DFT results

According to LDA, GaLiSe2 (P-3m1, no. 164) has a unit cell volume of 73.05 Å³ and a number of formula units Z of 1.